crystal; space group; theory; result
Au₃Se₂; #113; DFT (PBEsol); conventional cell volume (10 atoms) 218.0 Å³
Bi₂Si₂O₇; #12; HSE06 hybrid DFT; "volume of the unit cell (Z = 2) 306.6 Å³; volume per atom 13.94 Å³"